Simulation summary

Calculations on an Al_Ge center in strontium gold copper germanide (SrAuCuGe2) (No. 119) (substituted fraction x = 1/10) with PET-MAD-S 1.6 (machine-learned potential) yield a substitution energy of -0.05 eV.
Calculations on a S_O center (site 1 of 2) in potassium zinc oxide (K2Zn3O4) (No. 15) (substituted fraction x = 1/16) with optPBE-vdW (remark: doubtful: it includes the strain energy of another functional's geometry) yield a substitution energy of 1.30 eV.
With PBEsol, we obtain for a Fe_Mn center in chromium manganese arsenide (CrMnAs) (No. 129) (substituted fraction x = 1/8) a substitution energy of 0.27 eV.
With r2SCAN, we obtain for an As_Ge center in Si4C3Ge (No. 38) (substituted fraction x = 1/4) a substitution energy of -0.64 eV.